At the hybrid DFT (HSE06) level, ZnGeO3 (zinc metagermanate) [#155] shows a unit-cell volume (hexagonal axes) of 293.1 Å³ and a number of atoms in the cell of 30.

According to DFT (r2SCAN), MgScS2 [#166] has a unit-cell volume (hexagonal axes, 12 atoms) of 212.2 Å³.

At the DFT (PBEsol) level, In (indium metal) [#229] shows a cell volume of 51.57 Å³ and a number of atoms in the cell of 2.

According to r2SCAN+rVV10, RuWO4N [#15] has a cell volume (Z = 8) of 617.7 Å³.

According to AM05, Ti3AlC2 (titanium aluminium carbide 312) [#194] has a cell volume of 149.4 Å³ and a number of atoms in the cell of 12.

At the PET-OMAD-S (machine-learned potential) level, Zn7Se4S2Te [#8] shows a unit cell volume (28 atoms) of 619.9 Å³ and a volume per atom of 22.14 Å³.

At the HSE06+D3 level, CsCl-type LaAg [#221] shows a cell volume V of 52.56 Å³ and a number of formula units Z of 1.

At the DFT (r2SCAN) level, BiZnAsO6 [#163] shows a cell volume V of 197.1 Å³ and a number of atoms in the cell of 18.

According to hybrid DFT (HSE06), Ba2ZnCd [Imm2] has a unit cell volume of 285.2 Å³ and a number of formula units Z of 2.

According to DFT (PBEsol), NaCl-type strontium monotelluride has a unit-cell volume of 288.6 Å³ and a number of atoms in the cell of 8.

At the r2SCAN+rVV10 level, ordered BaS0.5Te0.5 [#123] shows a unit cell volume of 153.3 Å³, a number of atoms in the cell of 4 and a volume per atom of 38.31 Å³.

According to rev-vdW-DF2, TiSeSN3Cl2 [#2] has a cell volume V (Z = 2) of 309.8 Å³.

According to DFT (PBEsol), CaCuBi [#186] has a cell volume V of 137.6 Å³, a number of formula units Z of 2 and a volume per atom of 22.94 Å³.

According to r2SCAN0, Ca3V2O8 (tricalcium divanadate) [#12] has a cell volume V of 330.9 Å³ and a number of atoms in the cell of 26.

According to DFT (PBEsol), L21 YPd2Sn has a cell volume (16 atoms) of 299.9 Å³.

At the DFT (PBEsol) level, ordered Hf0.5Zr0.5Pd2In [#187] shows a unit cell volume (8 atoms) of 144.6 Å³.

At the DFT (PBE) level, Fe3Co2Ni [Cmmm] shows a unit cell volume (Z = 2) of 137.8 Å³.

According to Stillinger-Weber (force field), Cd3HgZn6S10 [Pm] has a cell volume V of 434.1 Å³, a number of formula units Z of 1 and a volume per atom of 21.71 Å³.

According to PET-OMAD-S (machine-learned potential), NaAlI4 [I-4] (remark: doubtful: it relaxed to a cell whose proportions differ from the given one's by over 8%) has a cell volume (Z = 2) of 543.3 Å³ and a volume per atom of 45.28 Å³.

At the PET-OMat-S (machine-learned potential) level, Ga7P4As2Sb [#160] shows a volume of the conventional unit cell (hexagonal axes, Z = 3) of 961.3 Å³.

According to DFT (r2SCAN), LaNi2Ge2 [I4/mmm] has a conventional cell volume (Z = 2) of 173.2 Å³ and a volume per atom of 17.32 Å³.

At the PBEsol0+SOC level, Ba4SbI4Cl [Immm] shows a cell volume V of 883.5 Å³, a number of atoms in the cell of 20 and a volume per atom of 44.18 Å³.

At the r2SCAN+U level, Ba2Bi2CuZnF14 [#15] shows a cell volume of 1218 Å³, a number of formula units Z of 4 and a volume per atom of 15.22 Å³.

According to DFT (r2SCAN), YAG (Y3Al5O12) [Ia-3d] has a cell volume of 1733 Å³ and a number of atoms in the cell of 160.